Calculated properties

ZrGe2 [P6222] was studied in r2SCAN, where its conventional cell volume (9 atoms) equals 162.7 Å³.
Within r2SCAN, SrMg₂Li₆ [Immm] is found to have a conventional cell volume (Z = 2) of 467.8 Å³.
sodium chloride was studied in PBE, where its conventional cell volume equals 184.8 Å³ and its number of formula units Z equals 4.
Cs₂HgF₄ [I4/mmm] was studied in r2SCAN, where its conventional cell volume (Z = 2) equals 314.1 Å³ and its volume per atom equals 22.43 Å³.
Within r2SCAN+rVV10, Hf₃NbN [Pm3̄m] is found to have a conventional cell volume of 86.94 Å³ and a number of formula units Z of 1.
Within PBEsol, normal spinel magnesium indium sulfide is found to have a conventional cell volume of 1243 Å³ and a number of atoms in the cell of 56.
Within CHGNet 0.3.0+D3(BJ) (machine-learned potential), yttrium platinum bismuthide [F4̄3m] is found to have a conventional cell volume (Z = 4) of 297.0 Å³.
Within r2SCAN, Co₅Al₃ [Cmmm] is found to have a conventional cell volume (Z = 2) of 182.7 Å³.
Within PBEsol, HfTiZnIn [P4mm] is found to have a conventional cell volume of 71.41 Å³ and a number of formula units Z of 1.
Ni₄PtGe [P6̄m2] was studied in MACE-MPA-0 (machine-learned potential), where its conventional cell volume equals 74.66 Å³ and its number of formula units Z equals 1.
KInO₂ [R3̄m] was studied in optB88-vdW, where its conventional cell volume (hexagonal axes) equals 179.0 Å³ and its number of atoms in the cell equals 12.
magnesium tin nitride [I4₁/amd] was studied in HSE06, where its conventional cell volume (Z = 4) equals 176.9 Å³.
Hg3NbF6 [P-31m] was studied in rev-vdW-DF2, where its conventional cell volume (10 atoms) equals 173.1 Å³ and its volume per atom equals 17.31 Å³.
Within r2SCAN, LaNiCm₂O₆ [P1̄] is found to have a conventional cell volume (10 atoms) of 140.2 Å³.
ZrRuP₂ [Cmcm] was studied in r2SCAN+rVV10, where its conventional cell volume (Z = 4) equals 250.4 Å³ and its volume per atom equals 15.65 Å³.
La2Al3Pb [Pmm2] was studied in PET-OMat-S (machine-learned potential), where its conventional cell volume (6 atoms) equals 160.0 Å³.
Pb₃SnSeTe₃ [R3m] was studied in LDA, where its conventional cell volume (hexagonal axes, Z = 3) equals 728.4 Å³.
vanadium oxydibromide [Imm2] was studied in r2SCAN+D4, where its conventional cell volume equals 172.4 Å³ and its number of formula units Z equals 2.
Within PBEsol, ordered Ga₀.₅Al₀.₅Te [I4/mcm] is found to have a conventional cell volume of 424.3 Å³ and a number of atoms in the cell of 16.
Zn₃Be₂O₅ [C2] was studied in r2SCAN, where its conventional cell volume (Z = 2) equals 189.6 Å³.
Within PBEsol, ordered AmAs₀.₅P₀.₅ [P4/mmm] is found to have a conventional cell volume of 93.82 Å³ and a number of atoms in the cell of 4.
Within SevenNet-l3i5+D3(BJ) (machine-learned potential), 1T-tin disulfide is found to have a conventional cell volume of 67.68 Å³, a number of atoms in the cell of 3 and a volume per atom of 22.56 Å³.
Within r2SCAN+rVV10, GeSiTe₃ [P3̄1m] is found to have a conventional cell volume of 290.0 Å³ and a number of atoms in the cell of 10.
KHgP₃O₉ [P2₁2₁2₁] was studied in r2SCANh, where its conventional cell volume equals 783.4 Å³, its number of atoms in the cell equals 56 and its volume per atom equals 13.99 Å³.
CuCd₂GaTe₄ [I4̄2m] was studied in r2SCAN, where its conventional cell volume (16 atoms) equals 498.6 Å³.
Within LDA, ScGa₂ [P6/mmm] is found to have a conventional cell volume (Z = 1) of 49.35 Å³.
Within r2SCAN+rVV10, PuI₂ [P6₃mc] is found to have a conventional cell volume of 231.4 Å³, a number of atoms in the cell of 6 and a volume per atom of 38.57 Å³.
ordered In₀.₂Al₀.₈P₀.₂As₀.₈ [R3m] was studied in LDA, where its conventional cell volume (hexagonal axes) equals 693.0 Å³ and its number of atoms in the cell equals 30.
Hf₂NbZr₃GeSi₂ [Amm2] was studied in r2SCAN, where its conventional cell volume equals 344.3 Å³ and its number of formula units Z equals 2.
Within r2SCAN+U, Li₂Cr(AsO₄)(CO₃) [P2₁/m] is found to have a conventional cell volume (Z = 2) of 274.8 Å³.
Within r2SCAN+rVV10, zirconyl nitrate [P2₁] is found to have a conventional cell volume (20 atoms) of 273.8 Å³.
Sr₂AgMg [P2₁/m] was studied in PET-OMat-S (machine-learned potential), where its conventional cell volume equals 286.3 Å³, its number of formula units Z equals 2 and its volume per atom equals 35.78 Å³.